tetragonal IrNaK2O4 in I-4, tetragonal by r2SCAN -> energy above the ground-state hull 85 meV/atom, atomization energy per atom 3.99 eV/atom, density 4.44 g cm⁻³, E_form (SOC) -1.333 eV/atom, cohesion energy calculated with SO coupling 3.90 eV/atom